crystal & space group & theory & volume of the unit cell [Å³] & number of atoms in the cell \\
\hline
rutile MgF2 & P42/mnm & DFT-r2SCAN & 64.36 & 6 \\
Li3BiBrCl5 & P1 & DFT-r2SCAN & 230.2 & 10 \\